Within PBEsol, BaMg3S4 [Pm-3m] (remark: doubtful: the cell and its end members may not have kept one structure) is found to have a mixing energy relative to MgS and BaS in the Fm-3m structure of 334.2 meV/atom.